First-principles data

Ca2NPtZn [P4/mmm] | HSE06 | softest optical mode frequency at q = 0 (negative if unstable) 28.50 cm^-1
beta-Si3N4 [P63/m], P on Si's site next to Ti on Si's site | HSE06 | association energy (P_Si^+ + Ti_Si^0 → (P_Si–Ti_Si)^+, energy released on pairing) 0.18 eV | association energy (P_Si^+ + Ti_Si^- → (P_Si–Ti_Si)^0, energy released on pairing) 0.94 eV | association energy (P_Si^- + Ti_Si^- → (P_Si–Ti_Si)^2-, energy released on pairing) 0.20 eV